First-principles data

Ag<sub>2</sub>GeF<sub>6</sub> (silver hexafluorogermanate) (P-31m, no. 162) by r2SCAN+D4 -> E<sub>f</sub> -2.06 eV per atom
C1 Ta1 V1 (P3m1, no. 156) by DFT-r2SCAN -> density of states N(E) averaged over approximately E<sub>F</sub> ± 0.2 eV 0.319 states/eV per atom, average electron speed at the Fermi level 2.958 10⁵ m/s, unscreened plasma energy averaged over polarisation directions 2.969 eV, unscreened plasma energy in the basal plane 2.870 eV, ω<sub>p</sub> ∥ c 3.156 eV, ρ<sub>0λ</sub> averaged over transport directions 23.02 10⁻¹⁶ Ω m²
Ag2 Mg1 Pm1 (Fm-3m, no. 225) by DFT-r2SCAN -> ρ<sub>calc</sub> 7.24 g/cm³, Fermi-level density of states 0.938 per eV per atom
Bi1 Cd1 I1 O2 (P4/nmm, no. 129) by r2SCAN+rVV10 -> magnetic moment 0.00 Bohr magnetons per atom